compound & symmetry & system & method & remark & result \\
\hline
RbAu2Ga & Pmna & - & r2SCAN & - & theoretical density 8.78 g/cm3; E_compound − E_competing phases 53 meV/atom; energy of cohesion 2.93 eV per atom; total density of states (TDOS) at EF 0.24 per eV per atom \\
Ba2SrTeO6 & R-3 & - & GW (G₀W₀@r2SCAN) & - & computed energy gap 6.04 eV \\
PSeAt & P2_1/c & - & r2SCAN+rVV10 & - & V/N 31.1 Å^3/atom \\
Mg2MoO4 & Fd-3m & - & r2SCAN+U & - & formation energy per atom -2.51 eV per atom \\
α-As2Te3 & C2/m & Ge on As's site, site 4i at 0.29 0 0.86 & HSE06 & further charges may be stable & E(-/+) - E_VBM 0.24 eV; E_CBM - E(-/+) 0.50 eV \\
C3H9ClSi & P2_1/m & (100) plane strained biaxially by +2% & SG4 & - & electron effective mass 0.57 mₑ \\
Y2PtCuGa4 & Amm2 & - & r2SCAN & - & elastic stiffness constant C11 172 GPa; elastic stiffness constant C12 96.4 GPa; elastic stiffness constant C13 44.4 GPa; elastic stiffness constant C22 197 GPa; elastic stiffness constant C23 64.7 GPa; elastic stiffness constant C33 195 GPa \\
Na3VOS3 & R3m & - & HSE06+D3 & - & magnetization M 0.00 μB per atom \\
Ru4ZnAl5 & P4/mmm & - & r2SCAN & - & real part of the dielectric constant at a wavelength of 633 nm 1.6; dielectric loss factor ε″ at 633 nm wavelength 13 \\
Zr6AgTe2 & P-62m & - & r2SCAN & - & absorption cross section per unit volume of a small sphere in water from 400 to 700 nm 15 μm²/μm³; absorption cross section per unit volume of a small sphere in water from 700 to 1350 nm 4.8 μm²/μm³ \\
InS & P63/mmc & at 600 K & r2SCAN+rVV10 & - & Λ_median of heat-carrying phonons 28 nm; median vg (heat carriers) 1.9 km s⁻¹; thermal-conductivity-weighted median phonon lifetime 15 ps \\
Lu7GeNb7WO32 & P2 & - & DD-RSH-CAM with spin-orbit coupling & - & computed energy gap 3.45 eV \\
CdCl2 & R-3m & holes & r2SCAN + spin-orbit coupling & - & (S²σ/τ)_max at T = 300 K 59 ×10¹⁰ W/(m K² s); (S²σ/τ)_max at T = 600 K 90 ×10¹⁰ W/(m K² s); (S²σ/τ)_max at T = 900 K 98 ×10¹⁰ W/(m K² s) \\
CaCoB & P4/nmm & - & r2SCAN+rVV10 & - & theoretical density 3.60 g/cm3; E_compound − E_competing phases -18 meV/atom; energy of cohesion 4.79 eV per atom; total density of states (TDOS) at EF 0.18 per eV per atom \\
AgZnGaTe3 & Cm & Si at the Ga position (SiGa), Δμ at the growth limit of lowest defect ΔHf & r2SCAN+rVV10 with HSE06 band edges & - & E_form (EF at midgap) 0.83 eV \\
ZnGa2Se2S2 & P-42m & (2,2) superlattice & PET-OMAD-S (machine-learned potential) & - & bulk modulus 50 GPa \\